HSE06+D3 predicts that chalcopyrite copper thiogallate has a volume of the conventional unit cell of 291.0 Å³, a number of atoms in the cell of 16 and a volume per atom of 18.19 Å³.
HSE06+D3(BJ) gives Y3B2 (yttrium boride) (R-3m, no. 166) a volume of the conventional unit cell (hexagonal axes) of 329.9 Å³, a number of formula units Z of 3 and a volume per atom of 22.00 Å³.
DFT (r2SCAN) predicts that GePtSiTi2 (I4/m, no. 87) has a volume of the conventional unit cell of 607.9 Å³ and a number of formula units Z of 8.
PET-OMat-S (machine-learned potential) gives CaFeCoAs2 (calcium iron cobalt arsenide) (I-4m2, no. 119) a volume of the conventional unit cell of 167.1 Å³ and a number of atoms in the cell of 10.
MACE-MPA-0 (machine-learned potential) predicts that pyrite-type platinic oxide has a volume of the conventional unit cell (Z = 4) of 125.1 Å³.
hybrid DFT (HSE06) gives Ag3AuTa12O32 (silver gold tantalum oxide) (P222, no. 16) a volume of the conventional unit cell (48 atoms) of 531.4 Å³ and a volume per atom of 11.07 Å³.
DFT-PBEsol gives NaBiSe2 (sodium bismuth selenide) (R-3m, no. 166) a volume of the conventional unit cell (hexagonal axes, 12 atoms) of 316.9 Å³.
HISS predicts that copper aluminum dioxide (CuAlO2) (I-42d, no. 122) has a volume of the conventional unit cell of 174.7 Å³, a number of atoms in the cell of 16 and a volume per atom of 10.92 Å³.
DFT (r2SCAN) gives Ga3La2O10Pd11Th4 (Cmce, no. 64) a volume of the conventional unit cell of 1890 Å³, a number of atoms in the cell of 120 and a volume per atom of 15.75 Å³.
DFT-PBEsol predicts that Sc2NiAg intermetallic (P4/mmm, no. 123) has a volume of the conventional unit cell (4 atoms) of 69.16 Å³.
DFT-PBEsol predicts that AuBa4CuP4Pd2 (Imm2, no. 44) has a volume of the conventional unit cell (Z = 2) of 565.8 Å³.
r2SCAN+rVV10 gives CaMg intermetallic (Pm-3m, no. 221) a volume of the conventional unit cell of 62.16 Å³ and a number of formula units Z of 1.
N12 predicts that CGaZr2 MAX phase has a volume of the conventional unit cell of 131.5 Å³ and a number of formula units Z of 2.
PET-OMAD-S (machine-learned potential) gives ordered In0.25Ga0.75Sb0.75As0.25 (Cm, no. 8) a volume of the conventional unit cell of 455.5 Å³ and a number of atoms in the cell of 16.
DFT-PBEsol predicts that ordered Sn0.5Ge0.5Se0.5S1.5 (P1, no. 1) has a volume of the conventional unit cell (6 atoms) of 157.6 Å³.
r2SCAN+rVV10 gives Cu2VSe4 (copper vanadium selenide) (P-42m, no. 111) a volume of the conventional unit cell of 161.1 Å³, a number of atoms in the cell of 7 and a volume per atom of 23.01 Å³.
hybrid DFT (HSE06) predicts that KN3Si2 (Cmc21, no. 36) has a volume of the conventional unit cell of 267.8 Å³ and a number of atoms in the cell of 24.
r2SCAN+D3(BJ)+SOC predicts that Cu2TiAs2 (P-3m1) has a volume of the conventional unit cell of 78.09 Å³ and a number of atoms in the cell of 5.
r2SCAN+rVV10 predicts that Ag2PSe5 (P1, no. 1) has a volume of the conventional unit cell (Z = 1) of 196.2 Å³.
r2SCAN+rVV10 predicts that AsBO3Se (P21, no. 4) has a volume of the conventional unit cell (24 atoms) of 398.6 Å³.
PET-OMat-S (machine-learned potential) predicts that Cd5SSe4 (Cm, no. 8) has a volume of the conventional unit cell of 582.5 Å³, a number of formula units Z of 2 and a volume per atom of 29.12 Å³.
r2SCAN+U predicts that CsO8S2Ti (P-1, no. 2) has a volume of the conventional unit cell of 189.4 Å³, a number of atoms in the cell of 12 and a volume per atom of 15.78 Å³.
AM05 predicts that Cd5MgS4Se2 (Cm, no. 8) has a volume of the conventional unit cell (Z = 2) of 623.9 Å³.
DFT (r2SCAN) gives CaAu11Ga intermetallic (C2/m, no. 12) a volume of the conventional unit cell (26 atoms) of 490.4 Å³.